r²SCAN+rVV10 run on GexSn1−xTe (x = 0.244) [#225], randomly mixed alloy (remark: The cell didn't keep the structure that is given, since the atoms of one kind of site moved 0.12 Å together, so its values are those of a distorted form) finished: mean bond length d_av(Ge–Te) = 3.09 angstrom, mean bond length d_av(Sn–Te) = 3.17 angstrom
r²SCAN+rVV10 run on PbxZn1−xTe (x = 0.733) [#225], randomly mixed alloy (remark: The cell didn't keep the structure that is given, since its atoms moved up to 1.1 Å from their sites, so its values are those of a distorted form) finished: mean bond length d_av(Pb–Te) = 3.26 angstrom, mean bond length d_av(Zn–Te) = 3.15 angstrom